Simulation summary

1. Ti3Si (P42/n), (120) surface: DFT-PBEsol surface formation energy 2.15 J/m^2
2. orthorhombic rubidium tetrafluoroborate (No. 62), (210) slab, terminated by F over F and RbBF₂: DFT-r2SCAN surface formation energy 0.15 J/m^2
3. L12 HfAl3 (Pm-3m), (221) surface: DFT-r2SCAN surface formation energy 1.41 J/m^2
4. orthorhombic FeSmCaO₄ (No. 39), (001) slab: r2SCAN+U (remark: may be polar) surface formation energy 1.30 J/m^2
5. cubic Al₂₀V₂Gd (No. 227), (110) slab, terminated by half a plane of VAl over 2 Al: DFT-r2SCAN surface formation energy 1.30 J/m^2
6. tetragonal Ga₃MgTb (No. 119), (112) slab: DFT-r2SCAN surface formation energy 0.76 J/m^2
7. tetragonal AlCo₂Mo (No. 123), (110) slab, d_slab = 5.7 Å: DFT-HSE06 (remark: doubtful: it includes the strain energy of another functional's geometry) surface formation energy 3.08 J/m^2
8. Li3AlH6 (R-3), (10-10) surface: r2SCAN+rVV10 surface formation energy 0.59 J/m^2
9. tetragonal Re₂Sr₂O₉ (No. 129), (001) slab: DFT-PBEsol surface formation energy 0.36 J/m^2
10. monoclinic MgSiAsP (No. 9), (010) slab: DFT-r2SCAN surface formation energy 0.81 J/m^2
11. tetragonal Ca₈As₅Br (No. 82), (100) slab: DFT-r2SCAN (remark: perhaps lowered by a distortion) surface formation energy 0.86 J/m^2
12. monoclinic AlGaCs₄Sb₂Te₂ (No. 5), (100) slab: DFT-r2SCAN surface formation energy 0.12 J/m^2
13. GdCoC (P42/mmc), (101) surface: DFT-r2SCAN surface formation energy 1.74 J/m^2
14. monoclinic Pd₇Ti₃ (No. 12), (100) slab, d_slab = 20.6 Å: DFT-PBEsol surface formation energy 2.10 J/m^2
15. hexagonal Sb₂Te, (011̄1) slab, terminated by Te over Sb: r2SCAN+rVV10 surface formation energy 0.47 J/m^2
16. Rb2TiF5 (Immm), (010) surface, 12.6 Å film: DFT-r2SCAN surface formation energy 0.49 J/m^2
17. tetragonal Hf₂CN (No. 129), (100) slab, d_slab = 4.8 Å: r2SCAN+SOC (remark: doubtful: it includes the strain energy of another functional's geometry) surface formation energy 3.65 J/m^2
18. Lu2RuAl (P4/mmm), (001) surface: DFT-r2SCAN surface formation energy 1.36 J/m^2
19. trigonal Li₇Si₂ (No. 164), (0001) slab: DFT-r2SCAN surface formation energy 0.56 J/m^2
20. rhombohedral XeF₈Te (No. 148), (213̄4) slab: r2SCAN+rVV10 surface formation energy 0.09 J/m^2
21. β-osmium tetraphosphide, (112̄) slab, terminated by 2 P over 3 P: DFT-r2SCAN surface formation energy 1.33 J/m^2
22. hexagonal NaRb₂ (No. 194), (112̄0) slab: r2SCAN+rVV10 (remark: perhaps lowered by a distortion) surface formation energy 0.10 J/m^2
23. trigonal Ga₂Ir₂LaSr (No. 164), (112̄0) slab, d_slab = 6.4 Å: vdW-DF-cx (remark: doubtful: it includes the strain energy of another functional's geometry) surface formation energy 1.48 J/m^2
24. rhombohedral TiBiSe₂ (No. 166), (011̄8) slab: r2SCAN+rVV10 surface formation energy 0.49 J/m^2
25. Heusler MnRh₂Ge, (110) slab: DFT-r2SCAN surface formation energy 1.54 J/m^2
26. tetragonal zinc diarsenide (No. 96), (001) slab, d_slab = 4.8 Å: DFT-HSE06 surface formation energy 0.38 J/m^2
27. tetragonal Mg₄CaBa₅ (No. 123), (101) slab, d_slab = 8.4 Å: BEEF-vdW (remark: doubtful: it includes the strain energy of another functional's geometry) surface formation energy 0.50 J/m^2
28. rhombohedral Al₃Pt₇O₆ (No. 166), (0001) slab: DFT-r2SCAN surface formation energy 1.41 J/m^2
29. tetragonal arsenic pentafluoride (No. 87), (101) slab: r2SCAN+rVV10 (remark: perhaps lowered by a distortion) surface formation energy 0.16 J/m^2
30. tetragonal Ga₃Rh (No. 136), (100) slab, d_slab = 6.5 Å: PET-MAD-S 1.6 (machine-learned potential) surface formation energy 1.45 J/m^2
31. tetragonal NiCo₂Fe₂ (No. 107), (110) slab, d_slab = 6.9 Å: BEEF-vdW (remark: doubtful: it includes the strain energy of another functional's geometry) surface formation energy 2.30 J/m^2
32. monoclinic Sc₂GeO₅ (No. 15), (111̄) slab: DFT-r2SCAN surface formation energy 1.12 J/m^2